Calculated properties

r²SCAN gives TaCo₄Ir (space group F-43m) a magnetic moment of 1.25 μB/atom.

r2SCAN+rVV10 gives ZrSeS (space group F-43m) a magnetic moment of 0.00 μB/atom.